## CsNaTiO3 (Cmcm), N on O's site, site 8e at 0.29 0 0, in the growth that favours it most
r2SCAN with HSE06 band edges results
formation energy with Fermi level at valence band top (charge +3): -0.48 eV
formation energy with Fermi level at valence band top (charge +2): -0.83 eV
formation energy with Fermi level at valence band top (charge +1): 0.39 eV
formation energy with Fermi level at valence band top (charge 0): 2.11 eV
formation energy with Fermi level at valence band top (charge -1): 4.33 eV

## SrNb2O4 (Pbcm), N on the O site (N_{O}), Wyckoff site 8e at 0.01, 0.14, 0.5, growth conditions giving the lowest defect formation energy
r2SCAN with HSE06 band edges results
formation energy with Fermi level at valence band top (charge 0): 1.29 eV
formation energy with Fermi level at valence band top (charge -1): 1.35 eV

## CdMoTeO6 (cadmium telluromolybdate) (P-42_1m), F on the O site (F_{O}), Wyckoff site 4e at 0.18, 0.68, 0.43, growth conditions giving the lowest defect formation energy
r2SCAN+rVV10 with HSE06 band edges results
remark: further charges may be stable
formation energy with Fermi level at valence band top (charge +1): -2.07 eV
formation energy with Fermi level at valence band top (charge 0): 0.89 eV

## Sc2CF2 (P-3m1), O on the F site (O_{F}), in the growth environment that most promotes this defect
r2SCAN+rVV10 with HSE06 band edges results
remark: further charges may be stable
formation energy with Fermi level at valence band top (charge -1): 2.15 eV

## Ga2AlSb3 (I-4m2), Mg on the Al site (Mg_{Al}), in the growth environment that most promotes this defect
r2SCAN+rVV10 with HSE06 band edges results
formation energy with Fermi level at valence band top (charge 0): 0.89 eV
formation energy with Fermi level at valence band top (charge -1): 0.90 eV

## β-strontium imide, La on the Sr site (La_{Sr}), in the growth environment that most promotes this defect
r2SCAN with HSE06 band edges results
formation energy with Fermi level at valence band top (charge +1): -1.53 eV
formation energy with Fermi level at valence band top (charge 0): 1.64 eV

## InAsS4 (I-4), Si on the As site (Si_{As}), in the growth environment that most promotes this defect
r2SCAN+rVV10 with HSE06 band edges results
formation energy with Fermi level at valence band top (charge +1): 0.23 eV
formation energy with Fermi level at valence band top (charge 0): 0.62 eV
formation energy with Fermi level at valence band top (charge -1): 1.51 eV

## Ba2MgB6O12 (R-3), Li on Mg's site, in the growth that favours it most
r2SCAN with HSE06 band edges results
remark: further charges may be stable
formation energy with Fermi level at valence band top (charge 0): 2.71 eV
formation energy with Fermi level at valence band top (charge -1): 4.42 eV

## Fr3Lu(PO4)2 (P-3m1), Cl on the O site (Cl_{O}), defect at 2d (1/3, 2/3, 0.87), optimal synthesis conditions for its formation
r2SCAN with HSE06 band edges results
formation energy with Fermi level at valence band top (charge +1): -1.18 eV
formation energy with Fermi level at valence band top (charge 0): 2.54 eV
formation energy with Fermi level at valence band top (charge -1): 6.43 eV

## rhombohedral barium bismuthate, Cl on the O site (Cl_{O}), in the growth environment that most promotes this defect
r2SCAN with HSE06 band edges results
remark: further charges may be stable
formation energy with Fermi level at valence band top (charge +1): 2.09 eV

## ordered BaSe0.25S0.75 (Cmmm), N on the S site (N_{S}), 2d site at (0, 0, 0.5), at the chemical potential limit giving the lowest defect formation energy
r2SCAN+rVV10 with HSE06 band edges results
formation energy with Fermi level at valence band top (charge +2): -0.10 eV
formation energy with Fermi level at valence band top (charge 0): 1.53 eV
formation energy with Fermi level at valence band top (charge -1): 3.43 eV

## ScAlCO (P6_3mc), Pr on the Sc site (Pr_{Sc}), in the growth environment that most promotes this defect
r2SCAN with HSE06 band edges results
formation energy with Fermi level at valence band top (charge +1): 1.36 eV
formation energy with Fermi level at valence band top (charge 0): 1.14 eV